Sc4Ru3In (P4/mmm) by PBEsol+DMFT => γ_el 10.880 mJ/(mol K²)
Sr2PtAl3 (P63/mmc) by DFT-r2SCAN => ΔE_hull 67 meV atom⁻¹, crystal binding energy relative to isolated atoms 3.95 eV per atom, total DOS at the Fermi energy 0.30 per eV per atom, unrenormalised electronic heat capacity coefficient 4.26 mJ/(mol K²), calculated density 5.66 g cm⁻³, formation energy E_f calculated with spin–orbit coupling (SOC) -0.607 eV per atom
HfNb2Al (P21/m) by DFT-r2SCAN => ΔE_hull 55 meV atom⁻¹, crystal binding energy relative to isolated atoms 5.92 eV per atom, total DOS at the Fermi energy 0.79 per eV per atom, unrenormalised electronic heat capacity coefficient 7.44 mJ/(mol K²), calculated density 8.69 g cm⁻³, formation energy E_f calculated with spin–orbit coupling (SOC) -0.216 eV per atom
double perovskite Ba2InSbO6 by DFT-r2SCAN => constant-volume heat capacity (Cv, 50 K) 45 J/(mol K), constant-volume heat capacity (Cv, 100 K) 108 J/(mol K), constant-volume heat capacity (Cv, 200 K) 175 J/(mol K), constant-volume heat capacity (Cv, 298 K) 206 J/(mol K), constant-volume heat capacity (Cv, 600 K) 236 J/(mol K), constant-volume heat capacity (Cv, 1000 K) 244 J/(mol K)
RhSi2O(PO4)3 (P321) by DFT-r2SCAN => lattice vibrational entropy at 50 K 19 J/(mol K), lattice vibrational entropy at 100 K 65 J/(mol K), lattice vibrational entropy at 200 K 173 J/(mol K), lattice vibrational entropy at 298 K 272 J/(mol K), lattice vibrational entropy at 600 K 511 J/(mol K), lattice vibrational entropy at 1000 K 728 J/(mol K)
TaWV2S8 (Pmm2), +2.4% biaxial strain in the (010) plane, other dimensions held by PBEsol+DMFT => γ_el 34.07 mJ/(mol K²)
Zr2Rh3Ge (P63/mmc) by DFT-r2SCAN => ΔE_hull 99 meV atom⁻¹, crystal binding energy relative to isolated atoms 6.10 eV per atom, total DOS at the Fermi energy 0.60 per eV per atom, unrenormalised electronic heat capacity coefficient 8.40 mJ/(mol K²), calculated density 9.59 g cm⁻³
Ba2RuSnO6 (P4/mmm) by PBEsol+DMFT => γ_el 25.35 mJ/(mol K²)
amorphous Li35Si30B27Al8 oxide by r2SCAN+rVV10 (remark: a learned potential made the glass) => lattice vibrational entropy at 300 K 1.73 k_B per atom, zero-point vibrational energy 103 meV atom⁻¹
Ca7CuPt2O12 (C2) by DFT-r2SCAN => constant-volume heat capacity (Cv, 50 K) 62 J/(mol K), constant-volume heat capacity (Cv, 100 K) 191 J/(mol K), constant-volume heat capacity (Cv, 200 K) 363 J/(mol K), constant-volume heat capacity (Cv, 298 K) 442 J/(mol K), constant-volume heat capacity (Cv, 600 K) 517 J/(mol K), constant-volume heat capacity (Cv, 1000 K) 537 J/(mol K)
La2RhPd3Sn4 (P-4m2) by DFT-r2SCAN => ΔE_hull 17 meV atom⁻¹, crystal binding energy relative to isolated atoms 4.70 eV per atom, total DOS at the Fermi energy 0.60 per eV per atom, unrenormalised electronic heat capacity coefficient 14.0 mJ/(mol K²), calculated density 8.66 g cm⁻³, formation energy E_f calculated with spin–orbit coupling (SOC) -0.834 eV per atom
Ba6PSe2I3 (C2/m) by r2SCAN+rVV10 => ΔE_hull 0.0 meV atom⁻¹, crystal binding energy relative to isolated atoms 4.15 eV per atom, total DOS at the Fermi energy 0.40 per eV per atom, unrenormalised electronic heat capacity coefficient 11.3 mJ/(mol K²), calculated density 4.96 g cm⁻³, formation energy E_f calculated with spin–orbit coupling (SOC) -1.924 eV per atom
La4BiSe3 (Pmmm) by r2SCAN+rVV10 => ΔE_hull 36 meV atom⁻¹, crystal binding energy relative to isolated atoms 5.44 eV per atom, total DOS at the Fermi energy 0.56 per eV per atom, unrenormalised electronic heat capacity coefficient 10.56 mJ/(mol K²), calculated density 6.88 g cm⁻³, formation energy E_f calculated with spin–orbit coupling (SOC) -1.993 eV per atom
CrTc2O8 (C2/m) by r2SCAN+rVV10 => ΔE_hull 40 meV atom⁻¹, crystal binding energy relative to isolated atoms 5.28 eV per atom, total DOS at the Fermi energy 0.22 per eV per atom, unrenormalised electronic heat capacity coefficient 5.8 mJ/(mol K²), calculated density 4.24 g cm⁻³
hcp Fe (P63/mmc), under uniaxial strain of +1% in the [1-100] direction by PBEsol+DMFT => γ_el 4.318 mJ/(mol K²) [measured: unstrained Fe (Im-3m): Sommerfeld coefficient = 5.02 mJ/(mol K²) (low-temperature linear term, rough value)]
V3GaC (Pm-3m) by PBEsol+DMFT => γ_el 41.895 mJ/(mol K²)